Simulation summary

Task: estimate the DFT (r2SCAN) result for AgInGa5 [P4/mmm].
Answer: atomic volume 19.7 Å³/atom

Q: What does DFT (r2SCAN) give for Nb4Rh5Bi5 [#82]?
A: The density of states effective mass for electrons is 1.6 m0, the N_c at room temperature is 5.2e+19 cm⁻³, the E_CB2 − E_CB1 is 0.16 eV, the effective mass of a hole (m*_h) is 1.4 m0, the m_h* (DOS) is 3.9 m0 and the effective density of states at the valence band edge at room temperature is 1.9e+20 cm⁻³.

Task: estimate the rVV10 result for Sn2MoSe2Te4 [#156].
Answer: D_calc 6.346 g/cm^3, mean nearest-neighbour (NN) spacing 2.913 Å, a-axis lattice constant 3.751 Å, cell length c 21.50 Å and average nearest-neighbor distance at the 6-coordinate Sn site 2.974 Å

Task: estimate the r2SCAN+D3(BJ) result for Mo2VReS8 [#44] ((010) plane strained biaxially by -1.2%).
Answer: atomic volume 17.2 Å³/atom

Task: estimate the DFT (r2SCAN) result for Rh3Pt5 [P4/mmm].
Answer: mean ε2 over 800–2500 nm (interband only, no Drude term) 85

Task: estimate the DFT (r2SCAN) result for YbSbO3 [R-3].
Answer: formation energy relative to the convex hull 186 meV atom⁻¹, cohesion energy 4.93 eV atom⁻¹, D_calc 7.55 g/cm^3 and spin-orbit-corrected formation energy per atom -2.324 eV atom⁻¹

Q: What does PET-OMat-S (machine-learned potential) give for Ag2SnSbS4 [#10] (remark: without LO-TO splitting)?
A: The top zone-centre optical mode is 237 1/cm.

Task: estimate the PET-OMat-S (machine-learned potential) result for Cu5Li4 [#139].
Answer: polycrystalline shear modulus in the Voigt-Reuss-Hill approximation 24.00 GPa, VRH Young's modulus 63.66 GPa, c11 102.0 GPa, c12 27.35 GPa, c13 53.01 GPa and c33 79.00 GPa